{"compound": "sodium lithium indium oxide Na3Li2InO4", "space_group": "C2, #5", "method": "GAM", "remark": "doubtful: it includes the strain energy of another functional's geometry", "energy of mixing from Li5InO4 and Na5InO4 in the C2/m structure [meV/atom]": 47.65}